formula  symmetry  theory  remark  result
AlCr<sub>2</sub>TiC<sub>2</sub>  P6<sub>3</sub>/mmc  r2SCAN  -  total spin moment 0.00 μB per formula unit
Sn<sub>3</sub>Ga<sub>2</sub>Dy<sub>3</sub>  P-62m  r2SCAN  4f moments left out  total moment μ<sub>tot</sub> 0.00 μB per formula unit
MoTiAs  P-62m  r2SCAN  -  total spin moment 0.00 μB/formula unit
Fe<sub>2</sub>F<sub>5</sub>  C2/c  PBE  -  net magnetic moment 0.00 μB/formula unit
AlCoHf  P-62m  r2SCAN  -  total moment μ<sub>tot</sub> 0.29 μB per formula unit
MoNa<sub>2</sub>OBr<sub>5</sub>  I4mm  PBEsol  not the ground state  net moment 1.00 μB/formula unit
Ru<sub>2</sub>CoSb  Fm-3m  optB88-vdW+SOC  another spin order may be lower  net moment 2.33 μB/formula unit
CdMgB  P-3m1  r2SCAN  -  magnetic moment 0.00 μB/formula unit